Computed values

orthorhombic zirconium indium nitride (Zr$_{3}$InN) (Cmcm) by r²SCAN → elongation of the equilibrium shape 1.02, flatness of the equilibrium shape 1.07, share of the equilibrium shape on its main form of face 27 %, mean surface energy of the equilibrium shape 1.785 J/m², formation energy of a 5 nm particle -0.799 eV per atom, sphericity of the equilibrium shape 0.95
orthorhombic niobium carbide (Nb$_{3}$C$_{2}$) (Fddd) by r²SCAN → elongation of the equilibrium shape 1.01, flatness of the equilibrium shape 1.01, share of the equilibrium shape on its main form of face 53 %, mean surface energy of the equilibrium shape 2.312 J/m², formation energy of a 5 nm particle -0.369 eV per atom, sphericity of the equilibrium shape 0.87
CuNbO3F (P-1) by r²SCAN → elongation of the equilibrium shape 1.43, flatness of the equilibrium shape 1.233, share of the equilibrium shape on its main form of face 31 %, mean surface energy of the equilibrium shape 0.70 J/m², formation energy of a 5 nm particle -2.220 eV per atom, sphericity of the equilibrium shape 0.87
hexagonal ordered Hf$_{0.5}$Zr$_{0.5}$AuGa (P$\bar{6}$m2) by r²SCAN+rVV10 → elongation of the equilibrium shape 1, flatness of the equilibrium shape 1.11, share of the equilibrium shape on its main form of face 38 %, mean surface energy of the equilibrium shape 2.02 J/m², formation energy of a 5 nm particle -0.365 eV per atom, sphericity of the equilibrium shape 0.97
monoclinic S2 Sb5 Se5 (C2/m) by r²SCAN+rVV10 (remark: with most of the surface rearranged) → elongation of the equilibrium shape 1.11, flatness of the equilibrium shape 1.08, mean surface energy of the equilibrium shape 0.23 J/m², formation energy of a 5 nm particle -0.152 eV per atom
monoclinic yttrium tantalum nitride (YTa$_{3}$N$_{6}$) (P2$_{1}$/m) by r²SCAN → elongation of the equilibrium shape 1.02, flatness of the equilibrium shape 1.31, share of the equilibrium shape on its main form of face 30 %, mean surface energy of the equilibrium shape 1.414 J/m², formation energy of a 5 nm particle -1.244 eV per atom, sphericity of the equilibrium shape 0.89